Computed values

1. Ca2Pt6B (Fm-3m): DFT (r2SCAN) CIELAB lightness L* 81, CIELAB a* 4, colour coordinate b* 3, C* value in CIELAB color space 5
2. Pd12Au3Zn (P4/mmm): DFT (r2SCAN) magnetization M 0.07 μB per atom
3. LiFePtO4 (Imma): hybrid DFT (HSE06) maximum absolute local magnetic moment on Fe (atomic-sphere integration) 4.06 μ_B, maximum absolute local magnetic moment on O (atomic-sphere integration) 0.21 μ_B
4. FeO(O2)(SO4) (P-1): r2SCAN+rVV10 shortest O–O distance 1.19 Å, nearest-neighbour bond length d(S–O) 1.42 Å, nearest-neighbour bond length d(Fe–O) 1.76 Å